According to r²SCAN, CuTi$_{2}$O$_{5}$ in C2/c has a rms displacement along one axis at 0 K (Cu) of 0.041 Å, a rms displacement along one axis at 0 K (Ti) of 0.040 Å and a rms displacement along one axis at 0 K (O) of 0.056 Å. At the r2SCAN+rVV10 level, amorphous Ta$_{2}$O$_{5}$–HfO$_{2}$–TiO$_{2}$ (70.9 mol% Ta$_{2}$O$_{5}$, 18.8 mol% HfO$_{2}$, 10.3 mol% TiO$_{2}$) (remark: a learned potential made the glass) shows a harmonic heat capacity (100 K) of 0.129 J/(g K), a harmonic heat capacity (150 K) of 0.189 J/(g K), a harmonic heat capacity (200 K) of 0.236 J/(g K), a harmonic heat capacity (250 K) of 0.271 J/(g K), a harmonic heat capacity (300 K) of 0.298 J/(g K) and a harmonic heat capacity (400 K) of 0.333 J/(g K).